GGA-PBE run on ScSn3As4 (space group Pm-3m) finished: cell volume V (8 atoms) = 189.6 Å³, volume per atom = 23.70 Å³
r²SCAN run on TiAgIr2 (space group P4/mmm) finished: unit cell volume = 59.52 Å³, number of formula units Z = 1, volume per atom = 14.88 Å³
HSE run on potassium selenate (space group I4/mmm) finished: unit cell volume = 189.4 Å³, number of formula units Z = 2
r²SCAN run on RbAgNb2O6 (space group R3m) finished: conventional cell volume (hexagonal axes, Z = 3) = 392.7 Å³, volume per atom = 13.09 Å³
rVV10 run on SrPb2Br6 (space group C2/m) finished: unit-cell volume (Z = 2) = 642.3 Å³
r²SCAN run on NaMgSb (space group P4/nmm) finished: unit cell volume = 164.6 Å³, number of formula units Z = 2, volume per atom = 27.44 Å³
r2SCAN+rVV10 run on AuInS2 (space group R-3m) finished: volume of the unit cell (hexagonal axes) = 280.9 Å³, number of atoms in the cell = 12
r²SCAN run on SrAg35 (space group P-6m2) finished: volume of the conventional unit cell (Z = 1) = 641.5 Å³, volume per atom = 17.82 Å³